## cubic TaMo (#221), on the lattice of WMo
GGA-PBE results
Poisson's ratio (Hill average): 0.342
longitudinal speed of sound in a polycrystal: 5.387 km/s
transverse speed of sound in a polycrystal: 2.641 km/s
elastic Debye temperature: 350.5 K

## AuCu3-type ThSn3
GGA-PBEsol results
Poisson's ratio (Hill average): 0.298
longitudinal speed of sound in a polycrystal: 3.672 km/s
transverse speed of sound in a polycrystal: 1.970 km/s
elastic Debye temperature: 221.8 K

## zinc-blende SiGe (F-43m)
PET-OMAD-S (machine-learned potential) results
Poisson's ratio (Hill average): 0.249
longitudinal speed of sound in a polycrystal: 5.925 km/s
transverse speed of sound in a polycrystal: 3.427 km/s
elastic Debye temperature: 409.1 K

## cubic ZnO (#216), +1.2% uniaxial strain along [110]
GGA-PBEsol results
Poisson's ratio (Hill average): 0.376
longitudinal speed of sound in a polycrystal: 5.869 km/s
transverse speed of sound in a polycrystal: 2.614 km/s
elastic Debye temperature: 385.6 K
expt.: unstrained ZnO (P63mc): longitudinal speed of sound 6.33 km/s, transverse speed of sound 2.72 km/s; unstrained ZnO (hexagonal, P63mc): Poisson's ratio 0.358 (293 K, polycrystal average from single-crystal data); unstrained ZnO (wurtzite, P63mc): Debye temperature 400 K (300 K)

## diamond cubic Sn, at 6 GPa
GGA-PBEsol results
Poisson's ratio (Hill average): 0.352
longitudinal speed of sound in a polycrystal: 3.974 km/s
transverse speed of sound in a polycrystal: 1.898 km/s
elastic Debye temperature: 201.7 K
expt.: Sn (I41/amd) at ambient pressure: Poisson's ratio 0.33 (293 K, annealed), longitudinal speed of sound 3.32 km/s (293 K, isotropic solid), transverse speed of sound 1670 m/s (298 K, rolled); Sn (gray, Fd-3m) at ambient pressure: Debye temperature 210 K